First-principles data

compound & symmetry & system & functional & result & expt. \\
\hline
CuInSeS & I2_12_12_1, orthorhombic & - & r2SCAN+rVV10 & r2SCAN Boltzmann-transport lattice thermal conductivity κl along the best-conducting direction at room temperature 7.03 W m-1 K-1 & - \\
zinc-blende ZnO & - & temperature: 300, grain: 20 & r2SCAN meta-GGA & r2SCAN Boltzmann-transport lattice thermal conductivity κl along the best-conducting direction at room temperature 52.98 W m-1 K-1; isotopically pure average lattice thermal conductivity at room temperature (r2SCAN, BTE) 59.53 W m-1 K-1; relative weight of four-phonon processes in the scattering of heat-conducting phonons at room temperature (r2SCAN Boltzmann transport) 13.8 %; mean free path above which phonons carry half of the heat at room temperature (Boltzmann transport, r²SCAN) 122.3 nm; κL along a at room temperature (BTE, r2SCAN) 52.98 W m-1 K-1; lattice thermal cond. κ_latt ∥ b (T = 300 K, r2SCAN, Boltzmann eq.) 52.98 W m-1 K-1 & ZnO (wurtzite, P63mc): thermal conductivity 60 W/(m K) (in the basal plane) \\
TmCuZnS3 & R3m & - & r2SCAN+rVV10 & r2SCAN Boltzmann-transport lattice thermal conductivity κl along the best-conducting direction at room temperature 7.07 W m-1 K-1 & - \\
GaAl2N3 & Cm, monoclinic & - & r2SCAN meta-GGA & r2SCAN Boltzmann-transport lattice thermal conductivity κl along the best-conducting direction at room temperature 155.99 W m-1 K-1 & - \\
ZnIn2SnP4 & Pmn2_1, orthorhombic & temperature: 300 & r2SCAN+rVV10 & r2SCAN Boltzmann-transport lattice thermal conductivity κl along the best-conducting direction at room temperature 38.94 W m-1 K-1; isotopically pure average lattice thermal conductivity at room temperature (r2SCAN, BTE) 38.99 W m-1 K-1; relative weight of four-phonon processes in the scattering of heat-conducting phonons at room temperature (r2SCAN Boltzmann transport) 21.6 %; mean free path above which phonons carry half of the heat at room temperature (Boltzmann transport, r²SCAN) 517.6 nm; κL along a at room temperature (BTE, r2SCAN) 37.64 W m-1 K-1; lattice thermal cond. κ_latt ∥ b (T = 300 K, r2SCAN, Boltzmann eq.) 38.94 W m-1 K-1 & - \\
Ra8In8O19 & Cm, monoclinic & - & r2SCAN meta-GGA & r2SCAN Boltzmann-transport lattice thermal conductivity κl along the best-conducting direction at room temperature 1.82 W m-1 K-1 & - \\
Li2TiSiO5 & Pnma, orthorhombic & temperature: 300 & r2SCAN meta-GGA & r2SCAN Boltzmann-transport lattice thermal conductivity κl along the best-conducting direction at room temperature 4.71 W m-1 K-1; isotopically pure average lattice thermal conductivity at room temperature (r2SCAN, BTE) 3.84 W m-1 K-1; relative weight of four-phonon processes in the scattering of heat-conducting phonons at room temperature (r2SCAN Boltzmann transport) 13.4 %; mean free path above which phonons carry half of the heat at room temperature (Boltzmann transport, r²SCAN) 24.5 nm; κL along a at room temperature (BTE, r2SCAN) 2.93 W m-1 K-1; lattice thermal cond. κ_latt ∥ b (T = 300 K, r2SCAN, Boltzmann eq.) 4.71 W m-1 K-1 & - \\
K2Sr6Cd7Ge39 & R3, rhombohedral & temperature: 300 & r2SCAN+rVV10 & r2SCAN Boltzmann-transport lattice thermal conductivity κl along the best-conducting direction at room temperature 0.45 W m-1 K-1; isotopically pure average lattice thermal conductivity at room temperature (r2SCAN, BTE) 0.45 W m-1 K-1; relative weight of four-phonon processes in the scattering of heat-conducting phonons at room temperature (r2SCAN Boltzmann transport) 14.9 %; mean free path above which phonons carry half of the heat at room temperature (Boltzmann transport, r²SCAN) 10.5 nm; κL along a at room temperature (BTE, r2SCAN) 0.44 W m-1 K-1; lattice thermal cond. κ_latt ∥ b (T = 300 K, r2SCAN, Boltzmann eq.) 0.44 W m-1 K-1 & - \\
ZnInAsSe & Pmn2_1, orthorhombic & temperature: 300 & r2SCAN meta-GGA & r2SCAN Boltzmann-transport lattice thermal conductivity κl along the best-conducting direction at room temperature 10.32 W m-1 K-1; isotopically pure average lattice thermal conductivity at room temperature (r2SCAN, BTE) 10.01 W m-1 K-1; relative weight of four-phonon processes in the scattering of heat-conducting phonons at room temperature (r2SCAN Boltzmann transport) 12.4 %; mean free path above which phonons carry half of the heat at room temperature (Boltzmann transport, r²SCAN) 154.6 nm; κL along a at room temperature (BTE, r2SCAN) 10.04 W m-1 K-1; lattice thermal cond. κ_latt ∥ b (T = 300 K, r2SCAN, Boltzmann eq.) 10.32 W m-1 K-1 & - \\
Ca2V2O7 & P-1 & - & r2SCAN meta-GGA & r2SCAN Boltzmann-transport lattice thermal conductivity κl along the best-conducting direction at room temperature 3.18 W m-1 K-1 & - \\
Lu4Zr3O12 & P-1, triclinic & - & r2SCAN meta-GGA & r2SCAN Boltzmann-transport lattice thermal conductivity κl along the best-conducting direction at room temperature 5.61 W m-1 K-1 & - \\
Mg2CdSb2 & P42/nmc & temperature: 300 & r2SCAN+rVV10 & r2SCAN Boltzmann-transport lattice thermal conductivity κl along the best-conducting direction at room temperature 1.39 W m-1 K-1; isotopically pure average lattice thermal conductivity at room temperature (r2SCAN, BTE) 1.32 W m-1 K-1; relative weight of four-phonon processes in the scattering of heat-conducting phonons at room temperature (r2SCAN Boltzmann transport) 16.9 %; mean free path above which phonons carry half of the heat at room temperature (Boltzmann transport, r²SCAN) 39.0 nm; κL along a at room temperature (BTE, r2SCAN) 1.39 W m-1 K-1; lattice thermal cond. κ_latt ∥ b (T = 300 K, r2SCAN, Boltzmann eq.) 1.39 W m-1 K-1 & - \\
ordered In0.5Ga0.5N & I-42d, tetragonal & temperature: 300 & r2SCAN+rVV10 & r2SCAN Boltzmann-transport lattice thermal conductivity κl along the best-conducting direction at room temperature 65.89 W m-1 K-1; isotopically pure average lattice thermal conductivity at room temperature (r2SCAN, BTE) 67.59 W m-1 K-1; relative weight of four-phonon processes in the scattering of heat-conducting phonons at room temperature (r2SCAN Boltzmann transport) 4.1 %; mean free path above which phonons carry half of the heat at room temperature (Boltzmann transport, r²SCAN) 217.1 nm; κL along a at room temperature (BTE, r2SCAN) 65.89 W m-1 K-1; lattice thermal cond. κ_latt ∥ b (T = 300 K, r2SCAN, Boltzmann eq.) 65.89 W m-1 K-1 & - \\
aragonite CaCO3 & - & temperature: 300 & r2SCAN meta-GGA & r2SCAN Boltzmann-transport lattice thermal conductivity κl along the best-conducting direction at room temperature 2.55 W m-1 K-1; isotopically pure average lattice thermal conductivity at room temperature (r2SCAN, BTE) 2.55 W m-1 K-1; relative weight of four-phonon processes in the scattering of heat-conducting phonons at room temperature (r2SCAN Boltzmann transport) 23.0 %; mean free path above which phonons carry half of the heat at room temperature (Boltzmann transport, r²SCAN) 6.8 nm; κL along a at room temperature (BTE, r2SCAN) 2.51 W m-1 K-1; lattice thermal cond. κ_latt ∥ b (T = 300 K, r2SCAN, Boltzmann eq.) 2.40 W m-1 K-1 & thermal conductivity 2.23 W/(m K) (aragonite) \\
4H-GaN & - & - & r2SCAN meta-GGA & r2SCAN Boltzmann-transport lattice thermal conductivity κl along the best-conducting direction at room temperature 183.60 W m-1 K-1 & - \\